Cr3Rh7 [C2/m] by r2SCAN -> conventional cell volume 271.8 Å³, number of atoms in the cell 20, volume per atom 13.59 Å³
AgAl4 [Immm, orthorhombic] by r2SCAN -> unit cell volume 162.9 Å³, number of atoms in the cell 10, volume per atom 16.29 Å³